{"formula": "HfSe2Te2Zr", "sg": "No. 6", "xc": "PBE+D3(BJ)", "unit-cell volume [Å³]": 159.0, "number of formula units Z": 1}
{"formula": "Mo2SSe3", "sg": "No. 156", "xc": "PET-OMAD-S+D3(BJ) (machine-learned potential)", "unit cell volume [Å³]": 108.2, "number of formula units Z": 1}
{"formula": "RbNaAgBi", "sg": "P21/m", "xc": "r²SCAN+rVV10", "unit-cell volume [Å³]": 257.8, "number of formula units Z": 2}
{"formula": "CrMo3", "sg": "No. 223", "xc": "DFT (r2SCAN)", "unit-cell volume (Z = 2) [Å³]": 119.0, "volume per atom [Å³]": 14.88}
{"formula": "MgNi2Ga", "sg": "P4/mmm", "xc": "DFT-PBEsol", "cell volume V (4 atoms) [Å³]": 50.09}
{"formula": "Cr3Co3C", "sg": "Fd-3m", "xc": "DFT (r2SCAN)", "cell volume V [Å³]": 1243, "number of formula units Z": 16}
{"formula": "Ga2Se5", "sg": "No. 18", "xc": "r²SCAN+rVV10", "volume of the conventional unit cell (Z = 2) [Å³]": 356.7}
{"formula": "Bi4S3Se3", "sg": "No. 26", "xc": "DFT-PBEsol", "conventional cell volume (20 atoms) [Å³]": 514.6}
{"formula": "zinc-blende GaN", "sg": "F-43m", "xc": "PW91", "conventional cell volume [Å³]": 94.06, "number of formula units Z": 4}
{"formula": "Cl6K2Np", "sg": "No. 12", "xc": "r²SCAN+U", "conventional cell volume (Z = 2) [Å³]": 564.7}
{"formula": "AlSiTa", "sg": "No. 43", "xc": "hybrid DFT (HSE06)", "unit-cell volume (24 atoms) [Å³]": 368.2, "volume per atom [Å³]": 15.34}
{"formula": "CuSb2Si", "sg": "No. 123", "xc": "PW91+SOC", "cell volume (Z = 1) [Å³]": 82.60}